DFT results

compound, symmetry, functional, result
orthorhombic Ta-Nb-Mo compound TaNb2Mo5, Fmmm, HSE06, unit-cell volume (32 atoms) 518.3 Å³
orthorhombic strontium gold germanide (Sr2Au2Ge3), Cmcm, r2SCAN, unit-cell volume 644.5 Å³; number of atoms in the cell 28
orthorhombic AlB6N7, Fmm2, GFN1-xTB (tight binding), unit-cell volume 571.2 Å³; number of formula units Z 4
monoclinic Ta2As2P, Cm, PET-OMat-S (machine-learned potential), unit-cell volume (Z = 4) 367.4 Å³
marcasite-type OsSb2, -, PET-MAD-S 1.6 (machine-learned potential), unit-cell volume 131.0 Å³; number of atoms in the cell 6
beta-quartz GeO2, -, SevenNet-l3i5+D3(BJ) (machine-learned potential), unit-cell volume 148.9 Å³; number of atoms in the cell 9
cubic antiperovskite Ca3GeO, Pm-3m, HSE06, unit-cell volume 105.4 Å³; number of formula units Z 1; volume per atom 21.07 Å³
monoclinic VCsOBr4, C2, r2SCAN+rVV10, unit-cell volume (14 atoms) 418.9 Å³